| Crystal | Space group | Functional | Result |
|---|---|---|---|
| Pd2InGe | P21/m | DFT-r2SCAN | volume of the conventional unit cell (8 atoms) 145.4 Å³; volume per atom 18.18 Å³ |
| Tl2Hg3S4 | C2/c | DFT-HSE06 | cell volume V 1036 Å³; number of formula units Z 4 |
| NaAlS2 | R-3m | DFT-HSE06 | cell volume V (hexagonal axes) 214.3 Å³; number of formula units Z 3 |
| PbSiO3 | P2/c | DFT-r2SCAN | cell volume V (60 atoms) 895.2 Å³ |